Simulation summary

Ba$_{2}$Sn$_{2}$Bi$_{2}$As (No. 12) by r²SCAN+rVV10 (remark: elastically unstable) -> elastic stiffness C11 63.4 GPa, elastic stiffness C12 10.9 GPa, elastic stiffness C13 29.3 GPa, elastic stiffness C22 62.2 GPa, elastic stiffness C23 26.6 GPa, elastic stiffness C33 40.3 GPa
NiPd$_{3}$Si$_{4}$ (No. 11) by DFT (r2SCAN) -> elastic stiffness C46 -8.3 GPa
C$_{12}$H$_{10}$Br$_{4}$ (No. 2) by r²SCAN+rVV10 -> elastic stiffness C44 6.8 GPa, elastic stiffness C55 5.7 GPa, elastic stiffness C66 4.3 GPa, elastic stiffness C14 0.7 GPa, elastic stiffness C15 0.2 GPa, elastic stiffness C16 0.0 GPa
C17H13AgClN3O4S (P-1) by r²SCAN+rVV10 -> elastic stiffness C11 31.0 GPa, elastic stiffness C12 12.1 GPa, elastic stiffness C13 22.2 GPa, elastic stiffness C22 28.4 GPa, elastic stiffness C23 17.7 GPa, elastic stiffness C33 101 GPa
Sr$_{2}$MgSbAs (No. 36) by r²SCAN+rVV10 and r²SCAN -> elastic stiffness C44 18.5 GPa, elastic stiffness C55 34.8 GPa, elastic stiffness C66 32.4 GPa
LaPdP (No. 194) by DFT (r2SCAN) -> elastic stiffness C11 198 GPa, elastic stiffness C12 91.0 GPa, elastic stiffness C13 68.6 GPa, elastic stiffness C33 145 GPa, elastic stiffness C44 41.9 GPa
CrMn$_{3}$Ga$_{2}$C$_{2}$ (No. 156) by DFT (r2SCAN) -> elastic stiffness C11 247 GPa, elastic stiffness C12 61.2 GPa, elastic stiffness C13 92.2 GPa, elastic stiffness C33 295 GPa, elastic stiffness C44 100 GPa, elastic stiffness C14 4.9 GPa
V$_{7}$Co (No. 139) by DFT (r2SCAN) -> elastic stiffness C33 275 GPa, elastic stiffness C44 46.9 GPa, elastic stiffness C66 99.3 GPa
CaMgCo2F8 (Cmmm) by r²SCAN+U -> elastic stiffness C44 26.1 GPa, elastic stiffness C55 42.7 GPa, elastic stiffness C66 7.8 GPa
Mn$_{3}$Fe$_{2}$Si$_{3}$ (No. 193) by DFT (r2SCAN) -> elastic stiffness C11 299 GPa, elastic stiffness C12 143 GPa, elastic stiffness C13 43.9 GPa, elastic stiffness C33 390 GPa, elastic stiffness C44 73.1 GPa
C$_{14}$H$_{8}$ClCuN$_{5}$O$_{4}$ (No. 9) by r²SCAN+rVV10 -> elastic stiffness C46 -3.3 GPa
CuFeCr$_{4}$Se$_{8}$ (No. 216) by DFT (r2SCAN) -> elastic stiffness C11 118 GPa, elastic stiffness C12 57.9 GPa, elastic stiffness C44 39.5 GPa
LaB (Cmcm) by r²SCAN+rVV10 -> elastic stiffness C44 4.0 GPa, elastic stiffness C55 42.1 GPa, elastic stiffness C66 1.9 GPa
La$_{2}$Ni$_{3}$Zn (No. 69) by DFT (r2SCAN) -> elastic stiffness C11 93.5 GPa, elastic stiffness C12 60.2 GPa, elastic stiffness C13 60.5 GPa, elastic stiffness C22 112 GPa, elastic stiffness C23 99.9 GPa, elastic stiffness C33 113 GPa
AgPdO$_{2}$ (No. 10) by DFT (r2SCAN) -> elastic stiffness C46 -16.0 GPa
La$_{3}$Pd$_{4}$In$_{7}$ (No. 12) by DFT (r2SCAN) -> elastic stiffness C46 6.4 GPa
K$_{2}$SrP$_{4}$O$_{12}$ (No. 82) by DFT (r2SCAN) -> elastic stiffness C16 -2.2 GPa
RuRh$_{5}$Al$_{6}$ (No. 71) by DFT (r2SCAN) -> elastic stiffness C44 127 GPa, elastic stiffness C55 132 GPa, elastic stiffness C66 126 GPa
MnAu$_{8}$Al$_{2}$ (No. 2) by DFT (r2SCAN) -> elastic stiffness C45 -0.9 GPa, elastic stiffness C46 -4.5 GPa, elastic stiffness C56 3.4 GPa
Y$_{3}$Zr$_{2}$Zn$_{3}$ (No. 71) by DFT (r2SCAN) -> elastic stiffness C11 111 GPa, elastic stiffness C12 49.5 GPa, elastic stiffness C13 52.9 GPa, elastic stiffness C22 143 GPa, elastic stiffness C23 25.3 GPa, elastic stiffness C33 144 GPa
YAsSe$_{4}$ (No. 2) by r²SCAN+rVV10 -> elastic stiffness C45 0.0 GPa, elastic stiffness C46 -2.4 GPa, elastic stiffness C56 3.2 GPa
Ta$_{2}$Cr$_{3}$Co (No. 166) by DFT (r2SCAN) -> elastic stiffness C11 327 GPa, elastic stiffness C12 171 GPa, elastic stiffness C13 186 GPa, elastic stiffness C33 411 GPa, elastic stiffness C44 95.7 GPa, elastic stiffness C14 22.5 GPa
(H6IO6)(HSO4) (P-1) by r²SCAN+rVV10 -> elastic stiffness C44 18.7 GPa, elastic stiffness C55 12.1 GPa, elastic stiffness C66 10.3 GPa, elastic stiffness C14 -2.4 GPa, elastic stiffness C15 -0.3 GPa, elastic stiffness C16 -0.1 GPa
Au$_{5}$In$_{2}$Sb$_{2}$ (No. 164) by DFT (r2SCAN) -> elastic stiffness C11 110 GPa, elastic stiffness C12 67.4 GPa, elastic stiffness C13 84.1 GPa, elastic stiffness C33 90.2 GPa, elastic stiffness C44 30.0 GPa, elastic stiffness C14 20.9 GPa